## LaAgAl3 (I-4m2)
r2SCAN results
400–700 nm absorption cross section per volume of a sphere in water in the small-particle limit: 13 μm²/μm³
700–1350 nm absorption cross section per volume of a sphere in water in the small-particle limit: 4.8 μm²/μm³

## LaMgPd2In4 (Amm2)
r2SCAN results
400–700 nm absorption cross section per volume of a sphere in water in the small-particle limit: 15 μm²/μm³
700–1350 nm absorption cross section per volume of a sphere in water in the small-particle limit: 4.7 μm²/μm³